Calculated properties

Crystal	Space group	Theory	Result
YTaN2O	Pmc21	DFT-PBEsol	cell volume V 128.3 Å³; number of formula units Z 2
Li2AgBiS4	#121	PBEsol+D3(BJ)	cell volume V (16 atoms) 344.4 Å³
Sr2SbCl	#166	PET-OMat-S (machine-learned potential)	cell volume V (hexagonal axes) 429.2 Å³; number of atoms in the cell 12
alpha-cristobalite silica	#92	Vashishta (force field)	cell volume V (Z = 4) 162.5 Å³
RbInTe	P21/m	DFT (r2SCAN)	cell volume V 238.5 Å³; number of formula units Z 2
CuAl2Se4	#111	DFT (r2SCAN)	cell volume V (Z = 1) 163.7 Å³
CaTaPd6	#123	MACE-MPA-0 (machine-learned potential)	cell volume V 133.1 Å³; number of atoms in the cell 8
MoTi	#221	MS2	cell volume V (2 atoms) 31.19 Å³